First-principles data

According to DFT-r2SCAN, AlCa3Na3P4 (No. 186) (absolute temperature 600 K) has a third-order force as a percentage of the second-order force for classical thermal displacements of 28, a 100 × τ_4ph⁻¹/τ_total⁻¹ for heat-carrying modes of 14 and a coherence contribution to lattice thermal conductivity in percent of 39.

According to r2SCAN shifted to the HSE06 gap, K3NaZn2Sn2 (Pm) has a static index of refraction (electronic only) of 3.31, an electronic part of the relative permittivity (ε_el) of 11.0, a refractive index at a wavelength of 589 nm of 4.47, a Δn(λ → ∞) of 0.818, a Δn(589 nm) of 1.499 and a direct-transition absorption onset at α = 1 × 10⁴ cm⁻¹ of 0.85 eV.

At the r2SCAN+rVV10 level, non-crystalline HfAlZrOx (Hf:Al:Zr = 64:29:7) (remark: a learned potential made the glass) shows a harmonic lattice specific heat C_V at 100 K of 0.127 J g⁻¹ K⁻¹, a harmonic lattice specific heat C_V at 150 K of 0.195 J g⁻¹ K⁻¹, a harmonic lattice specific heat C_V at 200 K of 0.252 J g⁻¹ K⁻¹, a harmonic lattice specific heat C_V at 250 K of 0.295 J g⁻¹ K⁻¹, a harmonic lattice specific heat C_V at 300 K of 0.328 J g⁻¹ K⁻¹ and a harmonic lattice specific heat C_V at 400 K of 0.370 J g⁻¹ K⁻¹.

According to DFT-r2SCAN, GdAu2Si2 (I4/mmm) has an optical dielectric constant (real part, 633 nm) of 4.5 and an absorptive part ε_2 of the complex permittivity for 633 nm light of 19.

At the DFT-HSE06 level, PtRuBaO6 (11-20) (No. 149) (5.3 Å thick) shows a valence band maximum below the vacuum level of 7.05 eV.

At the DFT-r2SCAN level, Si(110) covered by ScRh shows a specific interfacial energy of 0.23 J m⁻².

At the DFT-r2SCAN level, Al2Cu9Nd (No. 141) shows a Drude plasma energy ħΩ_p of 4.29 eV, a root mean square (RMS) electron velocity on the Fermi surface of 4.36 ×10⁵ m/s, an interconnect figure of merit ρλ of 12.9 ×10⁻¹⁶ Ω m², an ω_p,min of 4.27 eV, a Drude plasma energy (maximum over directions) of 4.31 eV and a ρλ product along the best axis of 12.5 ×10⁻¹⁶ Ω m².

According to r2SCAN+rVV10, C8H20I4N4Zn (P-1) has an average atomic basin volume of nitrogen from Bader analysis of 10.8 Å^3, an average atomic basin volume of hydrogen from Bader analysis of 6.2 Å^3, an average atomic basin volume of zinc from Bader analysis of 12.1 Å^3, an average atomic basin volume of carbon from Bader analysis of 7.7 Å^3 and an average atomic basin volume of iodine from Bader analysis of 49.0 Å^3.

At the r2SCAN+U level, Pu3NaK2O12 (No. 166) shows a formation energy per atom of -2.26 eV/atom.

At the DFT (LDA) level, ZnBeTe2 (No. 115) shows a theoretical smallest valence-to-conduction band gap at the same k-point of 1.933 eV.

At the DFT-HSE06 level, antisite Hf on the Mg sublattice (HfMg) in Hf2MgO5 (No. 63) (remark: further charges may be stable) shows a (2+/0) charge transition level above the VBM of 5.56 eV, a (2+/0) charge transition level below the CBM of 0.89 eV, a (0/-) charge transition level above the VBM of 5.57 eV, a (0/-) charge transition level below the CBM of 0.88 eV, a (-/2-) charge transition level above the VBM of 5.70 eV and a (-/2-) charge transition level below the CBM of 0.76 eV.

According to vdW-DF3-opt2, molybdenum tribromide (No. 59) has a spin magnetic moment of Mo of 1.47 Bohr magnetons.

At the r2SCAN+rVV10 with HSE06 band edges level, a cubic KZnF3(110)/orthorhombic BaTiO3(010) junction, lattice match 2 shows a valence band offset ΔE_v (positive if lower in BaTiO3) of -1.67 eV and a conduction band offset ΔE_c (positive if lower in BaTiO3) of 1.20 eV.

According to r2SCAN with HSE06 band edges, a H interstitial (H_{i}) in TiSe2O6 (No. 14) has a full width at half maximum of the emission band at 300 K for hole capture at charge 0 of 0.64 eV.

At the r2SCAN+rVV10 level, C26H20N2O8 (No. 2) shows an electric field gradient V_zz at N of -7.85 ×10²¹ V/m², an asymmetry parameter of the electric field gradient at N of 0.24, an absolute value of eQV_zz/h at the nitrogen nucleus of 3.88 MHz and a maximum nitrogen nuclear quadrupole resonance (NQR) frequency of 3.15 MHz.

At the Boltzmann equation in r2SCAN+rVV10 level, AuY5Te4 (No. 87) (remark: without scattering by electrons; metallic, and in good metals electrons carry most of the heat; the lattice part leaves out scattering by electrons, so may be too high) shows a ratio of largest to smallest principal lattice thermal conductivity at 300 K from the phonon Boltzmann equation at the r²SCAN level of 1.74, a κ_lat along the lowest-conductivity axis (T = 300 K, BTE, r²SCAN) of 7.86 W/m-K and an average lattice thermal conductivity at 300 K (r2SCAN+rVV10) of 9.8 W/m-K.

According to r2SCAN+rVV10 with HSE06 band edges, In-site Al (AlIn) in indium phosphide (Δμ at the growth limit of lowest defect ΔH_f) has an energy of defect formation with the Fermi level at the gap centre of 0.10 eV.

At the DFT-r2SCAN level, KCdCO3F (No. 188) shows a mean net atomic charge of K from Bader analysis of 0.89 e, a mean net atomic charge of Cd from Bader analysis of 1.41 e, a mean net atomic charge of C from Bader analysis of 2.34 e, a mean net atomic charge of O from Bader analysis of -1.28 e and a mean net atomic charge of F from Bader analysis of -0.80 e.

At the r2SCAN + SOC level, CsBr2F11 (No. 140) shows a valence-band spin splitting of 0.00 meV, a coefficient α of the SOC-induced valence-band spin splitting of 0.00 eV Å, a spin-orbit-induced spin splitting in the conduction band of 0.00 meV and a linear spin-splitting coefficient of the conduction band of 0.00 eV Å.

According to DFT-r2SCAN, Pd5TaAs (No. 123) has a modulus of rigidity of 45.6 GPa, an elastic modulus of 126 GPa, a Poisson's coefficient ν of 0.38, a theoretical density of 11.7 g/cm3, a B of 175 GPa and a universal anisotropy index (5G_V/G_R + K_V/K_R − 6) of 0.57.

According to DFT-PBEsol, B3AlP3As (No. 25) has a formation energy per atom of -0.21 eV/atom.

According to DFT-r2SCAN, SnZn3Ni4 (No. 139) has a ratio of absorption cross-section to particle volume for a small sphere suspended in water at wavelengths of 400 to 700 nm of 24 μm²/μm³ and a ratio of absorption cross-section to particle volume for a small sphere suspended in water at wavelengths of 700 to 1350 nm of 7.1 μm²/μm³.

According to r2SCAN+rVV10, HfO2(100) [Pca2_1] deposited on tetragonal WSi2(001) (remark: this method missed its lab check) has an out-of-plane static permittivity of the film's bulk crystal of 18.5 and an optical dielectric constant of the film's bulk crystal along the film normal of 4.67.

At the DFT-r2SCAN level, Ga4PdIrY2 (No. 38) shows an unscreened Drude ħω_p of 4.28 eV, a minimum unscreened ħω_p over polarizations of 3.59 eV, a lowest plasmon energy ħω_pl of 14.26 eV, a Q_LSP (−ε′/ε″) at 633 nm of 0.02, a solar absorptivity of the opaque material of 45 % and a luminous transmittance of a 10 nm thick film of 29 %.

At the DFT-r2SCAN level, tin (No. 141) shows an average atomic basin volume of tin from Bader analysis of 28.4 Å^3.

At the DFT-r2SCAN level, Ho2Hf2O7 (Fd-3m) shows a bulk modulus B of 187 GPa.

According to DFT-r2SCAN, RuTiO4 (No. 65) has a formation energy per atom of -2.20 eV/atom.

According to r2SCAN+rVV10, NbAgCs2S4 (No. 70) (absolute temperature 300 K) has a median heat-carrier MFP of 7.3 nm, a median group speed of heat-conducting phonon modes of 1.4 km/s and a median lifetime of heat-carrying phonons of 5.2 ps.

According to DFT-r2SCAN, PbSnGa2Sr3 (No. 44) (at the lattice parameters of Sr3Ga2SnGe) has a theoretical bandgap of 0.00 eV.

At the DFT-r2SCAN level, α-SnMnLi2S4 shows an average atomic basin volume of lithium from Bader analysis of 3.7 Å^3, an average atomic basin volume of manganese from Bader analysis of 14.3 Å^3, an average atomic basin volume of tin from Bader analysis of 18.3 Å^3 and an average atomic basin volume of sulfur from Bader analysis of 34.2 Å^3.

At the r2SCAN with HSE06 band edges level, Sn-site vanadium in Sn3TiO8 (No. 71) (Wyck. 2b, frac. coords. 0 0.5 0.5) shows a full width at half maximum of the emission band at 300 K for electron capture at charge +1 of 0.66 eV.

According to r2SCAN+rVV10, Pm-3m YAg(110) on P63/mmc InSe(0001) has a shortest interatomic distance across the interface of 2.66 Å and an interface dipole potential of -1.93 eV.